DFT results

crystal, space group, method, result
Ga3B2As5, R3m, PET-OMat-S (machine-learned potential), "conventional cell volume (hexagonal axes, Z = 3) 590.0 Å³"
orthorhombic Sc3As2S, Immm, SevenNet-l3i5 (machine-learned potential), conventional cell volume 237.9 Å³; number of atoms in the cell 12; volume per atom 19.83 Å³
hexagonal LiNbTe2, P63/mmc, DFT-LDA, conventional cell volume 175.1 Å³; number of atoms in the cell 8
hexagonal AcPdGe, P63/mmc, r²SCAN, conventional cell volume 149.5 Å³; number of formula units Z 2; volume per atom 24.92 Å³
tetragonal NaTlSe2, I-4m2, r²SCAN+D4, conventional cell volume 207.0 Å³; number of formula units Z 2
Cu3In2, P-3m1, GGA-PBEsol, conventional cell volume 81.77 Å³; number of atoms in the cell 5
rhombohedral La2Rh3Ge, R-3m, r²SCAN+SOC, "conventional cell volume (hexagonal axes, 18 atoms) 341.4 Å³"
MgTlAs, P4/nmm, optB86b-vdW, conventional cell volume (6 atoms) 151.3 Å³
ZrHfO4, I41/a, DFT-LDA, conventional cell volume 255.4 Å³; number of formula units Z 4
karrooite (magnesium dititanate), Cmcm, r²SCAN, conventional cell volume (32 atoms) 363.8 Å³; volume per atom 11.37 Å³
hexagonal Ti5Ge3, P63/mcm, r²SCAN+rVV10, conventional cell volume 254.2 Å³; number of atoms in the cell 16; volume per atom 15.89 Å³
NaCl-type lanthanum monoselenide, -, GGA-PBEsol, conventional cell volume 218.1 Å³; number of formula units Z 4